We ran DFT (r2SCAN) on AgCd2GaS4 (Pmn21) (at 300 K) and found that its median heat-carrier MFP is 65 nm, its median group speed of heat-conducting phonon modes is 1.8 km/s and its median lifetime of heat-carrying phonons is 29 ps.

We ran DFT (r2SCAN) on AgCaSb (Pnma) (at 300 K) and found that its median heat-carrier MFP is 8.4 nm, its median group speed of heat-conducting phonon modes is 1.7 km/s and its median lifetime of heat-carrying phonons is 4.8 ps.

When FO3PSn (P21/c) (at 300 K) is calculated with r²SCAN+rVV10, the median heat-carrier MFP is 11 nm, the median group speed of heat-conducting phonon modes is 1.8 km/s and the median lifetime of heat-carrying phonons is 5.9 ps.

We ran DFT (r2SCAN) on Al3CrS6 (R3) (at 600 K) and found that its median heat-carrier MFP is 14 nm, its median group speed of heat-conducting phonon modes is 3.9 km/s and its median lifetime of heat-carrying phonons is 3.3 ps.